Crystal, Space group, Case, experimental value, Theory, Remark, Result
RbAg2CrCl8, P-1, -, -, r²SCAN+U+rVV10, -, formation energy -1.08 eV per atom
Zr3Cu3O, Fd-3m, -, -, r²SCAN, -, states at the Fermi level per eV per atom of its element (Zr 4d) 1.20; states at the Fermi level per eV per atom of its element (Cu 3d) 0.16; states at the Fermi level per eV per atom of its element (O 2p) 0.065
RbEr2Cu3S5, Cmcm, -, -, HSE06, 4f levels left out, calculated band gap 2.47 eV
CuNi, P-3m1, (2+2) SL, -, PBEsol, -, density of states within about 0.4 eV of the Fermi level 1.136 states/eV per atom; spin polarisation near the Fermi level -35.80 %; largest spin moment on one atom 0.382 μB
BaSrSe2O8, P-3m1, -, -, SevenNet-0 (machine-learned potential), -, elastic constant C44 19.89 GPa; Poisson's ratio (Hill average) 0.351; longitudinal speed of sound in a polycrystal 4.123 km/s; transverse speed of sound in a polycrystal 1.975 km/s; elastic Debye temperature 245.9 K
C4H14CdCl4N2, P21/c, conduction electrons, -, r²SCAN + spin-orbit coupling, -, Seebeck coefficient at 300 K (doping 1e+18 per cm³) -488 μV/K; Seebeck coefficient at 300 K (doping 1e+19 per cm³) -293 μV/K; Seebeck coefficient at 300 K (doping 1e+20 per cm³) -123 μV/K; Seebeck coefficient at 300 K (doping 1e+21 per cm³) -21 μV/K
HfSiO4, I41/amd, V_{O}–V_{Si} complex, -, HSE06, v_O–v_Si(+2) can rearrange into a lower defect; the host may rearrange around v_O–v_Si(+2); v_O–v_Si can rearrange into a lower defect; shallow levels aren't counted, highest stable charge 2 e
CN2OS2, P212121, -, -, PBEsol+D3, doubtful: it relaxed to a cell whose proportions differ from the given one's by over 8%, formation energy 0.02 eV per atom
Sc2HfRh3Si3, Amm2, -, -, r²SCAN, -, shear modulus 91.1 GPa; Young's modulus 233 GPa; Poisson ratio 0.28; density 7.79 g/cm³; hydrostatic bulk modulus 177 GPa; universal anisotropy index 0.26
Rb2Ni2TeO6, C2/m, temp. 600 K, -, r²SCAN+U, -, lattice thermal conductivity within one 100 nm grain (a) 1.9 W/(m K); lattice thermal conductivity within one 100 nm grain (b) 1.9 W/(m K); lattice thermal conductivity within one 100 nm grain (c) 1.1 W/(m K)
rocksalt PbPo(311) slab, -, -, -, r²SCAN+rVV10, -, surface energy 0.44 J/m²
diamond cubic Si, Fd-3m, Au_{Si}–C_{i} complex, -, HSE06, Au_Si–C_i(+1) can rearrange into a lower defect; Au_Si–C_i can rearrange into a lower defect, binding energy (positive if they attract) (Au_Si(0) + C_i(+1) → Au_Si–C_i(+1)) 1.30 eV
MnWF6, R-3, -, -, r²SCAN+U, has imaginary modes, most imaginary phonon frequency -27 cm-1; highest phonon frequency 636 cm-1
CrCoIr2, Cmcm, -, -, r²SCAN, -, unscreened plasma energy of free electrons 4.76 eV; least unscreened plasma energy over polarisations 4.46 eV; plasmonic quality −ε1/ε2 at 633 nm 0.03; sunlight absorbed by an opaque piece 34 %; daylight through a 10 nm film 9 %; width of hyperbolic range 0.00 eV
TiSn3S6Se2, P3m1, "neutral Sn vacancy (site 3 of 3), 36-atom cell", -, r²SCAN+D3(BJ), -, mean outward shift of the defect site's first shell of neighbours -0.230 Å; largest shift of a host atom 0.675 Å
NiCo2O6, Cmce, -, -, r²SCAN+U+rVV10, -, quadrupole coupling size (Co) 137 MHz; highest NQR line (Co) 29.4 MHz
Ba2MgZn5, P1, -, -, r²SCAN, -, interband ε2 (3 eV) 11; interband ε2 (5 eV) 3.2
In5B2PSb6, R3m, -, -, PET-OMat-S (machine-learned potential), -, lowest optical phonon at the zone centre (negative if imaginary) 18.39 cm⁻¹
HgGeSe, P21/m, -, -, r²SCAN+rVV10, -, formation energy -0.10 eV per atom
Mg2CdS3, Cc, -, -, r²SCAN+rVV10, -, lattice thermal conductivity along a at 300 K by the Boltzmann equation in r2SCAN 7.81 W/(m K); lattice thermal conductivity along b at 300 K by the Boltzmann equation in r2SCAN 6.67 W/(m K); lattice thermal conductivity along c at 300 K by the Boltzmann equation in r2SCAN 8.16 W/(m K); free path beyond which half of the heat is carried at 300 K by the Boltzmann equation in r2SCAN 160.0 nm; mean lattice thermal conductivity with one isotope of each element at 300 K by the Boltzmann equation in r2SCAN 7.61 W/(m K); share of the heat-carrying phonons' scattering that is by four-phonon collisions at 300 K by the Boltzmann equation in r2SCAN 12.0 %
CrAu12In3, P4/mmm, "Ag substituting for In (site 1 of 2), 1 in 6", -, PBEsol, doubtful, substitution energy 0.18 eV
TbB6, Pm-3m, -, "density = 5.37 g/cm³ (cubic, theoretical density), bulk modulus = 205 GPa (200 K, from elastic constants)", r²SCAN, -, shear modulus 92.0 GPa; Young's modulus 236 GPa; Poisson ratio 0.28; density 5.44 g/cm³; hydrostatic bulk modulus 182 GPa; universal anisotropy index 4.0
wurtzite CdSe, P63mc, -, "density = 5.66 g/cm³ (cadmoselite, wurtzite type, X-ray density), cohesive energy = 484 kJ/mol, or 2.51 eV per atom (heats of formation)", r²SCAN, -, density 5.51 g/cm³; energy above competing phases -416 meV/atom; cohesive energy 2.56 eV/atom
Ba2CdS3, Pnma, -, -, Boltzmann equation in the hybrid HSE06, -, "share of the lattice thermal conductivity that is tunnelling between modes at 300 K by the Boltzmann equation in HSE06 11.81 %; ratio of the best direction's lattice thermal conductivity to the worst's at 300 K by the Boltzmann equation in HSE06 1.89; lattice thermal conductivity in HSE06 at 300 K in the worst direction 1.00 W/(m K); mean width of the phonons, as a share of their frequency, at 300 K by the Boltzmann equation in HSE06 2.91 %; mean lattice thermal conductivity at 300 K by the Boltzmann equation in HSE06 1.38 W/(m K)"
CaIrCl6, C2/m, -, -, r²SCAN+rVV10 shifted to the HSE06 gap, -, calculated onset above band gap 0.05 eV; onset of direct absorption at 10 per μm 1.65 eV; direct absorption at 589 nm 2.6 per μm; efficiency of an ideal solar cell 0.5 μm thick by direct absorption 28.3 %
SrLaMgTaO6, Pc, at 600 K, -, r²SCAN, -, frequency below which heat is carried (50%) 51 cm-1; frequency below which heat is carried (90%) 273 cm-1
Sr2CaPt4In3, P-4m2, -, -, r²SCAN, -, states at the Fermi level 0.50 per eV per atom
Mg2ZnAl2, P4/mbm, -, -, r²SCAN, -, states at the Fermi level per eV per atom of its element (Zn 3d) 0.010; states at the Fermi level per eV per atom of its element (Al 3p) 0.32
Lu6Ge4O17, P2/c, "H_{i}, at the allowed chemical potentials that minimize its formation energy", -, r²SCAN with HSE06 band edges, -, formation energy with Fermi level in mid gap 0.70 eV
Mg3CdS4, Pmn21, -, -, r²SCAN, -, density 2.79 g/cm³; energy above competing phases 17 meV/atom; cohesive energy 3.70 eV/atom
Ba3Sr4O7, Immm, -, -, HSE06, -, net magnetic moment 0.00 μB per atom
NaY(BH4)4, Cmcm, -, -, r²SCAN, has imaginary modes; without LO-TO splitting, highest zone-center phonon frequency 2586 cm⁻¹